{"formula": "monoclinic BaPt4As6", "sg": "C2/c, no. 15", "xc": "r²SCAN", "magnetic moment [μB/formula unit]": 0.00}
{"formula": "tetragonal Gd2NBi", "sg": "P4/nmm, no. 129", "xc": "PBEsol", "magnetic moment [μB/formula unit]": 13.99}
{"formula": "monoclinic SrHfPtAu2", "sg": "C2/c, no. 15", "xc": "r²SCAN", "magnetic moment [μB/formula unit]": 0.00}
{"formula": "tetragonal ScNbCu2Al2", "sg": "I-42d, no. 122", "xc": "r²SCAN", "magnetic moment [μB/formula unit]": 0.00}
{"formula": "trigonal Cu18In9Ga8IrO36", "sg": "P-3m1, no. 164", "xc": "r²SCANh", "magnetic moment [μB/formula unit]": 0.00}
{"formula": "Re2S3Te", "sg": "P3m1", "xc": "PBE+D3(BJ)", "magnetic moment [μB/formula unit]": 0.40}
{"formula": "YAl", "sg": "Pm-3m", "xc": "r²SCAN", "magnetic moment [μB/formula unit]": 0.00}
{"formula": "RhAu3Sb2", "sg": "P1", "xc": "r²SCAN+rVV10", "magnetic moment [μB/formula unit]": 0.00}
{"formula": "Th2Tc2C3", "sg": "C2/m", "xc": "r²SCAN", "magnetic moment [μB/formula unit]": 0.00}
{"formula": "BiSbTe3", "sg": "R3m", "xc": "r²SCAN+rVV10", "magnetic moment [μB/formula unit]": 0.00}
{"formula": "PoO2", "sg": "Fm-3m", "xc": "r²SCAN+U", "magnetic moment [μB/formula unit]": 0.00}
{"formula": "tetragonal Ba2MnAu3Sb4", "sg": "P-4m2, no. 115", "xc": "r²SCAN+rVV10", "magnetic moment [μB/formula unit]": 0.00}
{"formula": "LaHf4N6", "sg": "C2/m", "xc": "r²SCAN", "magnetic moment [μB/formula unit]": 0.00}
{"formula": "Co2NF", "sg": "R3m", "xc": "r²SCAN", "remark": "another spin order may be lower", "magnetic moment [μB/formula unit]": 2.56}
{"formula": "SrCaP2", "sg": "P-62m", "xc": "r²SCAN", "magnetic moment [μB/formula unit]": 0.00}
{"formula": "rhombohedral KAu3(CN)4", "sg": "R-3m, no. 166", "xc": "r²SCAN", "magnetic moment [μB/formula unit]": 0.00}
{"formula": "Zr2Os2Rh3B4", "sg": "Fmmm", "xc": "r²SCAN", "magnetic moment [μB/formula unit]": 0.00}
{"formula": "L12 CoPd3", "xc": "PBEsol", "magnetic moment [μB/formula unit]": 3.14}
{"formula": "monoclinic Li5Fe3O8", "sg": "C2/m, no. 12", "xc": "r²SCAN+U", "magnetic moment [μB/formula unit]": 0.00}
{"formula": "tetragonal TiFePt2", "sg": "I4/mmm, no. 139", "xc": "PBEsol+SOC", "magnetic moment [μB/formula unit]": 2.43}
{"formula": "tetragonal SrCeHg2", "sg": "P4/mmm, no. 123", "xc": "HISS", "remark": "another spin order may be lower", "magnetic moment [μB/formula unit]": 1.24}
{"formula": "CaY4Bi5", "sg": "I4/m", "xc": "r²SCAN", "magnetic moment [μB/formula unit]": 0.00}
{"formula": "orthorhombic LiRe2O6", "sg": "Immm, no. 71", "xc": "r²SCAN", "magnetic moment [μB/formula unit]": 0.00}
{"formula": "tetragonal Ti9GaAl2", "sg": "P4/mmm, no. 123", "xc": "r²SCAN", "magnetic moment [μB/formula unit]": 0.00}